DFT results

According to r2SCAN meta-GGA, Sr5Ga5Si (P-6m2) has an E_form of -0.47 eV atom⁻¹.

According to AM05, ordered Mg0.5Zn1.5CoSn (P3m1) (remark: doubtful: it includes the strain energy of another functional's geometry) has an E_form of -0.06 eV atom⁻¹.

At the r2SCAN+rVV10 level, Ag2Cl6IrTl (R-3) shows an E_form of -0.79 eV atom⁻¹.

At the r2SCAN+rVV10 level, Sr5P8 (C2/m) shows an E_form of -1.07 eV atom⁻¹.

At the r2SCAN meta-GGA level, C2CuSTi4 (P-6m2) shows an E_form of -0.93 eV atom⁻¹.

At the HSE06 hybrid DFT level, F6PdSr (R-3m) shows an E_form of -2.42 eV atom⁻¹.

At the OFR2 level, Cu5MnPd2 (Pbam) shows an E_form of -0.12 eV atom⁻¹.

At the r2SCAN meta-GGA level, AlMo6Sn (Pm-3) shows an E_form of -0.10 eV atom⁻¹.

At the HSE06 hybrid DFT level, SiW2 (P-31m) (remark: doubtful: it includes the strain energy of another functional's geometry) shows an E_form of 0.63 eV atom⁻¹.

At the r2SCAN+U level, Ca2FeO6Os (Cm) shows an E_form of -2.30 eV atom⁻¹.

According to r2SCAN+U, Li3MnO14P4V (P1) has an E_form of -2.56 eV atom⁻¹.

At the r2SCAN meta-GGA level, Ag2Ba4N (I4/mmm) shows an E_form of -0.32 eV atom⁻¹.